Computed values

formula; symmetry; functional; electron DOS mass m_de [mₑ]; N_c at 300 K [cm^-3]; splitting between the lowest CB and the next like-spin CB [eV]; hole mass [mₑ]; hole DOS mass m_dh [mₑ]; effective DOS N_v (T = 300 K) [cm^-3]
RbMnInCl4; P21/m; r2SCAN+U+rVV10; 2.1; 7.6e+19; 0.56; 2.3; 3.8; 1.9e+20